Computed values

| Crystal | Symmetry | System | Theory | Remark | Result |
|---|---|---|---|---|---|
| NiGe (001) on cubic BN (100) | - | - | r2SCAN+rVV10 | - | shortest distance across 1.90 Å; interface dipole 0.392 eV |
| Hf3TaS2Te3Se3 | Pm | - | HSE06+D3(BJ) | - | density of states within about 0.4 eV of the Fermi level 0.273 states/eV per atom; energy of mixing from Hf3TaS2Se6 and Hf3TaS2Te6 in the P2/m structure 12.11 meV/atom |
| zinc-blende GaAs | F-43m | Be on Ga's site next to interstitial H | DFT-r2SCAN | - | binding energy (positive if they attract) (Be_Ga(-1) + H_i(+1) → Be_Ga–H_i(0)) 0.67 eV |
| NiMn0.75Rh0.25F6 | R-3 | random alloy | r2SCAN+U | - | mean nearest neighbour distances (Mn–F) 1.82 Å; mean nearest neighbour distances (Rh–F) 1.92 Å |
| monoclinic Ga<sub>2</sub>O<sub>3</sub> (100)/trigonal Si<sub>3</sub>N<sub>4</sub> (10-10) | - | - | r2SCAN+rVV10 with HSE06 band edges | - | valence offset (film less substrate) -1.27 eV; conduction offset (film less substrate) -3.25 eV |
| MgO | - | N<sub>O</sub> center | r2SCAN with HSE06 band edges | - | zero phonon line (electron capture at charge 0) 3.91 eV; mean phonon energy (electron capture at charge 0) 72 meV; emission peak if radiative (electron capture at charge 0) 2.76 eV |
| glassy Si<sub>0.868</sub>N<sub>0.132</sub>:H (32 at.% H, 2.355 g/cm3) | - | - | DFT-r2SCAN | a learned potential made the glass | static dielectric constant 15.322 |
| La<sub>2</sub>IrPd<sub>3</sub>Ga<sub>4</sub> (001) surface | P-4m2 | outermost layer Ga, subsurface IrPd | DFT-r2SCAN | - | work function 4.6 eV |
| RbLuF<sub>4</sub> | Cmcm | - | r2SCAN shifted to the HSE06 gap | - | onset of direct absorption at 1 per μm 8.32 eV; computed onset above band gap 0.18 eV; onset of direct absorption at 10 per μm 10.35 eV; direct absorption at 589 nm 0.00 per μm; efficiency of an ideal solar cell 0.5 μm thick by direct absorption 0.0 % |
| HfZr<sub>3</sub>O<sub>8</sub> | I-42m | n-type carriers | PBEsol on HSE06 bands | - | density of states mass of all valleys at 300 K 0.97 m_e; effective density of states at 300 K 2.4 ×10¹⁹ per cm³; modelled Seebeck coefficient at 1e18 per cm3 at 300 K -440 μV/K; modelled highest power factor at 300 K 3.3 μW/(cm K²); electronic permittivity 4.70; highest phonon energy 94 meV |
| Zr<sub>2</sub>Mo<sub>3</sub>Cr | R-3m | - | DFT-PBEsol | - | density of states within about 0.4 eV of the Fermi level 0.702 states/eV per atom; highest zone-centre vibration of the computed cell 339.4 cm⁻¹ |
| AlGaN<sub>2</sub> (010) [wurtzite (10-10)] on Cu<sub>2</sub>HgSiS<sub>4</sub> (110) | - | - | r2SCAN+rVV10 | - | work of separation 0.835 J/m²; shortest distance across 1.97 Å; interface dipole -0.451 eV |
| Ge<sub>1−x</sub>C<sub>x</sub> (x = 0.027) | Fd-3m | substitutionally disordered alloy | DFT-r2SCAN | - | volume 22 Å³ per atom |
| Nb<sub>6</sub>InSn | Pm-3 | Mössbauer hyperfine parameters of 119Sn | DFT-r2SCAN | - | isomer shift against CaSnO3 or SnO2 (Sn) 1.41 mm/s; quadrupole splitting (Sn) 0.00 mm/s |
| Mn<sub>2</sub>CoPt<sub>9</sub> | P4/mmm | - | DFT-r2SCAN | - | states at the Fermi level 0.77 per eV per atom |
| Dy<sub>3</sub>WO<sub>6</sub>(BO<sub>3</sub>) | P6<sub>3</sub> | - | DFT-r2SCAN | - | hole mass (in the ab plane) 7.2 m_e; hole mass (along c) 1.6 m_e |
| TaVP | P-62m | - | DFT-r2SCAN | - | resistivity times mean free path along worst axis 37.5 ×10⁻¹⁶ Ω m² |
| MgCdSi<sub>2</sub>P<sub>4</sub> (110) surface | I-4 | outermost layer P, subsurface CdSi, from the bulk band edges | DFT-r2SCAN | - | surface ionization energy 5.8 eV |
| LaZn<sub>2</sub>As<sub>2</sub> | - | thin (10-11)-oriented layer, ca. 10 Å thick, in the ordered crystal's own setting, outermost Zn sites occupied by Mg | WC | - | work function 2.5 eV |
| CaY8 | I4/mmm | - | DFT-r2SCAN | - | electrons outside the atoms per formula unit 0.73 |
| Nb2AuGa3 | P63/mmc | - | DFT-r2SCAN | - | mean Bader charge (Nb) 0.74 e; mean Bader charge (Au) -1.30 e; mean Bader charge (Ga) -0.06 e |
| Ca3VN3 | Cmcm | - | DFT-r2SCAN | - | hole mass (along c) 0.47 m_e |
| C<sub>14</sub>S<sub>4</sub>F<sub>8</sub> | P2<sub>1</sub>/c | - | r2SCAN with spin–orbit coupling | - | valence spin splitting 0.00 meV; valence spin splitting coefficient α 0.00 eV Å; conduction spin splitting 0.00 meV; conduction spin splitting coefficient α 0.00 eV Å |
| TiNbCo<sub>2</sub> | P4/mmm | - | DFT-r2SCAN | - | field gradient Vzz (Ti) -1.04 ×10²¹ V/m²; field gradient's asymmetry (Ti) 0.00; quadrupole coupling size (Ti) 6.23 MHz; highest NQR line (Ti) 1.33 MHz; field gradient Vzz (Nb) 1.29 ×10²¹ V/m²; field gradient's asymmetry (Nb) 0.00 |
| Ag<sub>2</sub>HgGeTe<sub>2</sub>S<sub>2</sub> | C2 | - | DFT-r2SCAN | - | volume 27 Å³ per atom |
| Ga<sub>2</sub>GeSe | I-42d | evaluated at temperature T = 300 K | DFT-r2SCAN | - | lattice thermal conductivity 9.8 W/(m K); isotopically pure lattice thermal conductivity 10 W/(m K); lattice thermal conductivity in 100 nm grains 5.1 W/(m K); lattice thermal diffusivity 6.0 mm²/s; isochoric heat capacity 1.64 MJ/(m³ K); heat capacity weighted anharmonic linewidth percent of frequency 1.2 |
| FeCo<sub>5</sub>Al<sub>4</sub> | P4/mmm | - | DFT-r2SCAN | - | states at the Fermi level per eV per atom of its element (Fe 3d) 0.073; states at the Fermi level per eV per atom of its element (Co 3d) 0.27; states at the Fermi level per eV per atom of its element (Al 3p) 0.10 |
| Tl<sub>2</sub>SnO<sub>3</sub> | Pnma | - | DFT-r2SCAN | - | energy above hull 0.0 meV/atom; cohesive energy 3.95 eV/atom; density 9.10 g/cm³; formation energy with spin-orbit coupling -1.245 eV/atom |
| Mg<sub>2</sub>FeAsO<sub>6</sub> | R3 | evaluated at temperature T = 300 K | r2SCAN+U | - | lattice thermal conductivity within one 100 nm grain (a) 7.7 W/(m K); lattice thermal conductivity within one 100 nm grain (b) 7.7 W/(m K); lattice thermal conductivity within one 100 nm grain (c) 7.0 W/(m K) |
| A15 Mo<sub>3</sub>Sn | - | - | PBEsol with spin–orbit coupling | - | root mean square Fermi speed 0.53 ×10⁶ m/s; coupling weighted logarithmic mean phonon energy 21 meV; coupling weighted root mean square phonon energy 22 meV; lambda times mean square phonon energy 220 meV²; phonon energy below which half of lambda lies 23 meV; highest phonon energy 34 meV |
| NaCuHfS3 | Cmcm | - | r2SCAN shifted to the HSE06 gap | - | computed onset above band gap 0.08 eV; onset of direct absorption at 10 per μm 2.94 eV; direct absorption at 589 nm 2.1 per μm; efficiency of an ideal solar cell 0.5 μm thick by direct absorption 26.4 % |
| RbNaZnTe<sub>2</sub> | C2/c | - | r2SCAN+rVV10 | - | distance to the next valence band 0.01 eV |